1. LaYOs4P4 (space group P4/mmm): r2SCAN formation energy per atom -0.87 eV atom⁻¹